DFT results

Mg7RuBe8Si16P32 (P1); r²SCAN; total magnetic moment 0.00 μB per formula unit
Li2MnS2 (Ibam); r²SCAN; total magnetic moment 0.00 μB/formula unit
Hg3MnS4 (R3m); HSE06; net moment m per formula unit 0.00 μ_B
LiYS2 (R-3m); r2SCAN+rVV10; magnetic moment per formula unit 0.00 μB
V2O5 (C2/m); r2SCAN+U+rVV10; total magnetic moment per formula unit 0.00 μB
Sr2FePbO6 (I4/m); LDA (remark: not the ground state); total spin moment 3.09 μB/formula unit
β-FeB; PW91; magnetic moment 1.14 μB/formula unit
LuCBr (C2/m); r2SCAN+rVV10; total spin moment 0.00 μB/formula unit
CaAl2O4 (P6322); r2SCAN+rVV10; net magnetic moment 0.00 μB/formula unit
CoSnNi6 (P4/mmm); SOGGA (remark: another spin order may be lower); net moment m per formula unit 3.99 μ_B
CoNi (R-3m); WC; magnetic moment per formula unit 2.23 μB
Sc5MgSi (C2/m); r²SCAN; total magnetic moment per formula unit 1.5 μB
Cd2MoO4(SeO3) (P2_1); r²SCAN; magnetic moment per formula unit 0.00 μB
SrCoNiGe2 (I-4m2); r²SCAN; magnetic moment 0.00 μB per formula unit
U3Co2Ga3 (Cmcm); r²SCAN; net magnetic moment 6.28 μB/formula unit
Cs2ZnSn (Cmcm); HSE06; magnetic moment 0.00 μB per formula unit
V2Al (I4/mcm); AM05; magnetic moment 0.00 μB/formula unit
Fe7GaAl4 (Cm); r²SCAN (remark: the magnetic order is undecided); net magnetic moment 0.00 μB per formula unit
InTaF3 (Cmm2); r²SCAN (remark: the magnetic order is undecided); magnetic moment per formula unit 0.1 μB
CrNiB3 (Cmcm); PBE; magnetic moment 0.00 μB/formula unit
L12 Ni3Pt (Pm-3m); r²SCAN; total spin moment 2.66 μB per formula unit
KCd2IO6 (R3); r²SCAN; net moment m per formula unit 0.00 μ_B
Sr2CuGaO3S (P4/nmm); HSE06; net magnetic moment 0.00 μB per formula unit
MnReSb8 (P1); r²SCAN (remark: another spin order may be lower); net moment per formula unit 2.39 μB
Bi2RuFeO6 (C2/m); LAK (remark: another spin order may be lower); total spin moment per formula unit 6.00 μB
K3MgMn2F9 (P4/mmm); PBE+U; magnetic moment per formula unit 0.00 μB
Mn5Sc3Ti4O16 (P2); r²SCAN; magnetic moment per formula unit 12.00 μB
Heusler NbCo2Al (Fm-3m); LDA; magnetic moment 1.51 μB per formula unit
LaMg2MnGaP4 (P2_1/c); r2SCAN+rVV10; net moment m per formula unit 0.00 μ_B
FrTh2As3 (P-6m2); r2SCAN+rVV10; total spin moment 0.00 μB/formula unit
Ti6NiSbH (Pmm2); r²SCAN; total spin moment per formula unit 0.00 μB
Sr2RhIr (Cm); r2SCAN+rVV10; total spin moment 0.00 μB/formula unit